First-principles data

Ni<sub>14</sub>PdCu (space group No. 38)
functional: r²SCAN
states at the Fermi level: 1.13 per eV per atom

Ca<sub>2</sub>Pd<sub>6</sub>B (space group No. 225)
functional: r²SCAN
states at the Fermi level: 0.21 per eV per atom